Task: estimate the r²SCAN result for Sc<sub>11</sub>Cu<sub>4</sub>Al<sub>9</sub> [Cmmm, no. 65].
Answer: density of electronic states at ε<sub>F</sub> 0.58 per eV per atom

Task: estimate the r²SCAN result for BaPdCuIn [R3m, no. 160].
Answer: density of electronic states at ε<sub>F</sub> 0.57 per eV per atom

Task: estimate the r²SCAN result for ordered Ba<sub>0.5</sub>Sr<sub>0.5</sub>Pd [Pmc2<sub>1</sub>, no. 26].
Answer: density of electronic states at ε<sub>F</sub> 0.17 per eV per atom

Q: What does r²SCAN give for Ta3V8Sn [P3m1]?
A: The density of electronic states at ε<sub>F</sub> is 0.87 per eV per atom.

Task: estimate the r²SCAN result for V<sub>4</sub>W<sub>3</sub>Cr<sub>2</sub> [C2/m, no. 12].
Answer: density of electronic states at ε<sub>F</sub> 0.73 per eV per atom

Q: What does r²SCAN give for Ca<sub>2</sub>Pt<sub>3</sub>As [R-3m, no. 166]?
A: The density of electronic states at ε<sub>F</sub> is 0.36 per eV per atom.

Q: What does r²SCAN give for Ba<sub>2</sub>AgAu<sub>4</sub>Sn<sub>3</sub> [P-4m2, no. 115]?
A: The density of electronic states at ε<sub>F</sub> is 0.39 per eV per atom.

Task: estimate the r²SCAN result for Ba<sub>2</sub>Pt<sub>6</sub>SiSb [C2/m, no. 12].
Answer: density of electronic states at ε<sub>F</sub> 0.35 per eV per atom

Q: What does r²SCAN give for CeSi<sub>2</sub> [I4<sub>1</sub>/amd, no. 141]?
A: The density of electronic states at ε<sub>F</sub> is 0.71 per eV per atom.

Q: What does r²SCAN give for SrPd<sub>2</sub>Al [P6<sub>3</sub>/mmc, no. 194]?
A: The density of electronic states at ε<sub>F</sub> is 0.42 per eV per atom.

Q: What does r²SCAN+rVV10 give for Sr<sub>6</sub>P<sub>3</sub>S [P2<sub>1</sub>/c, no. 14]?
A: The density of electronic states at ε<sub>F</sub> is 0.22 per eV per atom.

Q: What does r²SCAN give for ScMgIn [P6<sub>3</sub>/mmc, no. 194]?
A: The density of electronic states at ε<sub>F</sub> is 0.20 per eV per atom.

Task: estimate the r²SCAN result for Ba<sub>2</sub>Pt<sub>4</sub>CuGa<sub>3</sub> [P-4m2, no. 115].
Answer: density of electronic states at ε<sub>F</sub> 0.44 per eV per atom

Task: estimate the r²SCAN result for Nb3Pt4Al2 [C2/m].
Answer: density of electronic states at ε<sub>F</sub> 0.34 per eV per atom

Q: What does r²SCAN+rVV10 give for FrYbCdTe<sub>3</sub> [Cmcm, no. 63]?
A: The density of electronic states at ε<sub>F</sub> is 0.67 per eV per atom.

Task: estimate the r²SCAN result for NiPtSi<sub>2</sub> [P2<sub>1</sub>/m, no. 11].
Answer: density of electronic states at ε<sub>F</sub> 0.34 per eV per atom

Task: estimate the r²SCAN result for VGe [Cmcm, no. 63].
Answer: density of electronic states at ε<sub>F</sub> 0.42 per eV per atom

Task: estimate the r²SCAN result for ZrTi3Ge2 [I4mm].
Answer: density of electronic states at ε<sub>F</sub> 0.55 per eV per atom

Q: What does r²SCAN give for SrZn2In2 [I4/mmm]?
A: The density of electronic states at ε<sub>F</sub> is 0.36 per eV per atom.

Task: estimate the r²SCAN result for Mg5Ag2Ga12 [C2/m].
Answer: density of electronic states at ε<sub>F</sub> 0.30 per eV per atom

Task: estimate the r²SCAN result for Ca2Pt6SiB [R-3m].
Answer: density of electronic states at ε<sub>F</sub> 0.22 per eV per atom

Q: What does r²SCAN give for BaMg<sub>9</sub>Au<sub>2</sub> [I4<sub>1</sub>/amd, no. 141]?
A: The density of electronic states at ε<sub>F</sub> is 0.48 per eV per atom.

Task: estimate the r²SCAN result for MgRh<sub>2</sub>Al [Fm-3m, no. 225].
Answer: density of electronic states at ε<sub>F</sub> 0.27 per eV per atom

Task: estimate the r²SCAN result for Pd<sub>5</sub>PbP [P4/mmm, no. 123].
Answer: density of electronic states at ε<sub>F</sub> 0.37 per eV per atom

Task: estimate the r²SCAN result for Ag<sub>7</sub>RhF<sub>12</sub> [R-3, no. 148].
Answer: density of electronic states at ε<sub>F</sub> 0.41 per eV per atom

Q: What does r²SCAN give for LaZnAlGe<sub>2</sub> [P3m1, no. 156]?
A: The density of electronic states at ε<sub>F</sub> is 0.10 per eV per atom.

Task: estimate the r²SCAN result for Hf<sub>3</sub>Pd<sub>2</sub>Ga<sub>4</sub> [C2/m, no. 12].
Answer: density of electronic states at ε<sub>F</sub> 0.63 per eV per atom

Task: estimate the r²SCAN result for Sc<sub>6</sub>Pt<sub>5</sub>Ge [P2/m, no. 10].
Answer: density of electronic states at ε<sub>F</sub> 0.49 per eV per atom

Q: What does r²SCAN give for ordered Sr<sub>0.5</sub>Ca<sub>0.5</sub>CuGe [P-3m1, no. 164]?
A: The density of electronic states at ε<sub>F</sub> is 0.62 per eV per atom.

Q: What does r²SCAN give for V<sub>4</sub>ZnGeC<sub>2</sub> [P-6m2, no. 187]?
A: The density of electronic states at ε<sub>F</sub> is 0.56 per eV per atom.

Q: What does r²SCAN give for VPd<sub>6</sub>Pt<sub>2</sub> [Fmmm, no. 69]?
A: The density of electronic states at ε<sub>F</sub> is 0.98 per eV per atom.

Q: What does r²SCAN give for W2Co3Rh3 [P-6m2]?
A: The density of electronic states at ε<sub>F</sub> is 0.56 per eV per atom.